EuZnGe [#194] | DFT-r2SCAN | unscreened plasma frequency 2.16 eV | r.m.s. Fermi speed 2.91 ×10⁵ m/s | bulk resistivity × electron mean free path 34.3 ×10⁻¹⁶ Ω m² | lowest free-carrier plasma energy 1.70 eV | maximum plasma frequency 2.36 eV | ρλ product along the best axis 29.1 ×10⁻¹⁶ Ω m²